Computed values

* cubic rubidium tetrahydridoborate (space group F-43m): PBE+D3 volume of the conventional unit cell 326.4 Å³, number of atoms in the cell 24, volume per atom 13.60 Å³
* metallic silver (space group Im-3m): PBEsol volume of the conventional unit cell 33.48 Å³, number of atoms in the cell 2
* InGaAs<sub>2</sub> (space group Pmc2<sub>1</sub>): r2SCAN volume of the conventional unit cell 204.0 Å³, number of formula units Z 2
* Sr3RuO6 (space group P21/c): r2SCAN volume of the conventional unit cell 291.0 Å³, number of atoms in the cell 20
* MoNi<sub>2</sub>ZnP<sub>3</sub> (space group P2<sub>1</sub>/m): r²SCAN+rVV10 volume of the conventional unit cell (Z = 4) 379.7 Å³
* Pb<sub>3</sub>Sn<sub>2</sub>CdTe<sub>6</sub> (space group C2/m): MACE-MPA-0 (machine-learned potential) volume of the conventional unit cell 801.2 Å³, number of formula units Z 2
* Mn<sub>3</sub>Fe<sub>6</sub>CoNi<sub>5</sub> (space group Cm): PBEsol (remark: doubtful) volume of the conventional unit cell (Z = 2) 309.4 Å³
* La<sub>2</sub>LiCuSi<sub>2</sub> (space group P-6m2): LDA volume of the conventional unit cell (Z = 1) 125.4 Å³
* uranium(III) nitride (space group Fm-3m): r²SCAN+rVV10 volume of the conventional unit cell (8 atoms) 117.0 Å³
* Cu<sub>2</sub>MnZrS<sub>4</sub> (space group Fmm2): PBEsol volume of the conventional unit cell (32 atoms) 621.0 Å³
* Li<sub>3</sub>CuV<sub>4</sub>O<sub>12</sub> (space group C2): PBE+U volume of the conventional unit cell 653.6 Å³, number of formula units Z 2, volume per atom 16.34 Å³
* dhcp palladium: PET-OMat-S (machine-learned potential) volume of the conventional unit cell (4 atoms) 61.42 Å³
* ZnInNO (space group Pmc2<sub>1</sub>): r2SCAN volume of the conventional unit cell (8 atoms) 111.1 Å³, volume per atom 13.88 Å³
* ScFe (space group Pm-3m): HSE06 volume of the conventional unit cell 35.88 Å³, number of atoms in the cell 2, volume per atom 17.94 Å³
* 2H-copper indium oxide (space group P6<sub>3</sub>/mmc): LDA volume of the conventional unit cell 105.5 Å³, number of atoms in the cell 8
* ScTi5N3 (space group P2/m): r2SCAN volume of the conventional unit cell (36 atoms) 459.0 Å³